DFT results

Task: estimate the MACE-MPA-0 (machine-learned potential) result for fcc La.
Answer: bulk modulus 23 GPa
When it is measured, the bulk modulus is 24.8 GPa (fcc).

Task: estimate the r²SCAN result for HfTa$_{2}$C$_{3}$ (space group P4/nmm).
Answer: bulk modulus 305 GPa